Simulation summary

Sb_Si at the MoSi$_2$(110)/Si(001) interface, 0.56×10¹⁴ per cm² / r2SCAN (remark: the reference site may not be converged; an idealized interface; this method failed its lab check) / segregation energy relative to bulk silicon -0.79 eV / segregation energy E$_{seg}$ from the MoSi$_2$ interior -2.16 eV
S_Si at the Y$_3$Si$_5$(0001)/Si(111) interface, 0.65×10¹⁴ per cm² / r2SCAN (remark: an idealized interface; this method failed its lab check) / segregation energy relative to bulk silicon -2.08 eV / segregation energy E$_{seg}$ from the Y$_3$Si$_5$ interior 1.12 eV / ΔSBH for electrons (doped − undoped) 0.00 eV
interfacial Co_Ni in NiGe(101)/Ge(111), 0.9×10¹⁴ per cm² / r2SCAN (remark: an idealized interface; this method failed its lab check) / segregation energy E$_{seg}$ from the NiGe interior -0.14 eV / ΔSBH for electrons (doped − undoped) 0.01 eV
S_Si at the Er$_3$Si$_5$(0001)/Si(111) interface, 0.65×10¹⁴ per cm² / r2SCAN (remark: an idealized interface; this method failed its lab check) / segregation energy relative to bulk silicon -2.01 eV / segregation energy E$_{seg}$ from the Er$_3$Si$_5$ interior 1.18 eV / ΔSBH for electrons (doped − undoped) -0.01 eV
H interstitial at the Ti$_5$Si$_3$/Si$_{0.5}$Ge$_{0.5}$ interface with Ti$_5$Si$_3$(0001) ∥ Si$_{0.5}$Ge$_{0.5}$(111), 1.88×10¹⁴ per cm² / r2SCAN (remark: the contact is strongly strained; an idealized interface; this method failed its lab check) / segregation energy E$_{seg}$ from the Si$_{0.5}$Ge$_{0.5}$ interior -1.54 eV / segregation energy E$_{seg}$ from the Ti$_5$Si$_3$ interior 0.69 eV / impurity energy difference (Ti$_5$Si$_3$ bulk minus Si$_{0.5}$Ge$_{0.5}$ bulk) -2.23 eV